Computed values

La3BiPd4O10 (lanthanum bismuth palladium oxide) [Pm, No. 6], gap: G0W0, wavelength: 193, period: 100, width: 30, height: 150 by r2SCAN with the gap of G0W0 from r2SCAN, with independent particles → refractive index n of the film at 193 nm 2.40, optical constant k of the film at 193 nm 1.24
K4NaNp3O12 (potassium sodium neptunium oxide) [I4/mmm, No. 139] by r2SCAN+U → energy above the convex hull 0.0 meV per atom, crystallographic density D_x 5.73 g cm⁻³
Ba-Pd-Pt-Bi compound Ba2PdPtBi4 [Amm2, No. 38] by r2SCAN+rVV10 → bulk resistivity times mean free path along the axis where the product is largest 66.1 ×10⁻¹⁶ Ω m²
cubic boron arsenide by HSE06 with spin-orbit coupling where it matters, averaged at 300 K, over all directions → average hole effective mass (HSE06) 0.33 m_0
spessartine (Al2Mn3Si3O12) by r2SCAN+U (remark: the magnetic order is undecided) → total magnetic moment per atom 0.00 μB/atom
Ca2IrAgC (calcium iridium silver carbide) [P4/mmm, No. 123], Pt-on-Ag substitution (PtAg), 1 of 6 replaced by PET-OMat-S (machine-learned potential) → substitution energy -0.47 eV
Y-Ni-Rh compound YNi4Rh [Cmmm, No. 65] by r²SCAN → mean Rh spin magnetic moment including the spin polarization it induces 0.28 μ_B
Y4As2O (001) [I4/mmm, No. 139] by r2SCAN+rVV10 → work function Φ 3.27 eV